Calculations on CLYC (caesium lithium yttrium chloride) with r²SCAN yield a magnetic moment per formula unit of 0.00 μB.
With r2SCAN0, we obtain for CdCl2-type nickelous iodide (remark: not the ground state) a magnetic moment per formula unit of 2.00 μB.
With r2SCAN+U, we obtain for TaMo₂O₆ [#113] (remark: the magnetic order is undecided) a magnetic moment per formula unit of 0.00 μB.
With r²SCAN, we obtain for CaV₄O₈ [#166] (remark: another spin order may be lower) a magnetic moment per formula unit of 6.00 μB.
Calculations on Li₂SrCrO₄ [#152] with r²SCAN (remark: another spin order may be lower) yield a magnetic moment per formula unit of 2.0 μB.
Calculations on calcium dichloride (CaCl₂) [#166] with r2SCAN+rVV10 yield a magnetic moment per formula unit of 0.00 μB.
With PBE+D3(BJ), we obtain for CuBi₂TiO₆ [#99] (remark: another spin order may be lower) a magnetic moment per formula unit of 1.0 μB.
Calculations on GaSi₂As [#160] with r²SCAN yield a magnetic moment per formula unit of 0.00 μB.
With r²SCAN, we obtain for Ni7Fe10TiO24 [C2/m] a magnetic moment per formula unit of 0.00 μB.
Calculations on FeRh₄Cu [#123] with r²SCAN yield a magnetic moment per formula unit of 0.00 μB.
Calculations on RbOsF₆ [#148] with r²SCAN yield a magnetic moment per formula unit of 0.00 μB.
With r²SCAN, we obtain for Zr₄V₄Ge₃Si [#6] a magnetic moment per formula unit of 0.00 μB.
With GGA-PBEsol, we obtain for Y₂V₂Ge₂C [#139] a magnetic moment per formula unit of 0.00 μB.
With r²SCAN, we obtain for Sr₈GaAl₁₁O₂₄Se₂ [#81] a magnetic moment per formula unit of 0.00 μB.
With SCAN, we obtain for CoAg [#123] (remark: another spin order may be lower) a magnetic moment per formula unit of 1.90 μB.
Calculations on VH₂Cl₆ [#5] with r2SCAN+U+rVV10 yield a magnetic moment per formula unit of 1.00 μB.